Computed values

hybrid DFT (HSE06) run on PtAg2Sn4 [C2/m] finished: cell volume V = 314.8 Å³, number of formula units Z = 2
DFT (PBEsol) run on V2Al intermetallic [Fmmm] finished: unit-cell volume (12 atoms) = 163.4 Å³
SevenNet-0 (machine-learned potential) run on cubic SrHfO3 [Pm-3m] finished: unit-cell volume (Z = 1) = 71.01 Å³
optB88-vdW run on Cd6SSe5 [Cm] finished: cell volume V = 703.6 Å³, number of formula units Z = 2, volume per atom = 29.32 Å³
PET-OMAD-S (machine-learned potential) run on AuZn3 intermetallic [R-3m] finished: unit-cell volume (hexagonal axes, 12 atoms) = 179.6 Å³
r2SCAN+rVV10 run on Cs8AuTl6In5 intermetallic [R-3c] finished: unit-cell volume (hexagonal axes) = 5117 Å³, number of formula units Z = 6
HSE06+D3 run on Sb4SeTe5 [P2/m] finished: volume of the unit cell = 313.3 Å³, number of atoms in the cell = 10, volume per atom = 31.33 Å³
hybrid DFT (HSE06) run on thallium magnesium bismuth bromide (TlMgBiBr6) [P312] finished: unit cell volume (9 atoms) = 331.6 Å³
r2SCAN+U+rVV10 run on magnesium scandium oxide (MgSc2O4) [Fd-3m] finished: unit cell volume = 664.7 Å³, number of formula units Z = 8
DFT (r2SCAN) run on ScMgIr intermetallic [I4mm] finished: unit cell volume (Z = 2) = 110.6 Å³, volume per atom = 18.43 Å³
DFT (PBE) run on B2 AuZn [Pm-3m] finished: unit-cell volume (Z = 1) = 32.32 Å³
optPBE-vdW run on Sr4Ca4SiGe3 [I4mm] finished: unit cell volume = 759.6 Å³, number of formula units Z = 2